Q: What does r²SCAN give for the (100) surface plane of orthorhombic ScNbB<sub>2</sub> (Pmn2<sub>1</sub>) (4.7 Å film)?
A: The work function is 3.47 eV.

In experiments on BaGa2SiS6 (trigonal, R3), the density is 3.622 g/cm³ (calculated from lattice parameters, X-ray).
Task: estimate the r2SCAN+rVV10 result for triclinic BaGa<sub>2</sub>SiS<sub>6</sub> (P1).
Answer: density 3.64 g/cm³ and cohesive energy 4.40 eV/atom

Q: What does r²SCAN give for tetragonal NaLiS (P4/nmm)?
A: The electronic permittivity by r2SCAN is 3.61.

Q: What does optB88-vdW give for trigonal NbVC<sub>2</sub> (P3m1) (on the lattice of NbSiC2)?
A: The density of states within about 0.2 eV of the Fermi level is 0.822 states/eV per atom and the mean Fermi velocity is 3.232 10⁵ m/s.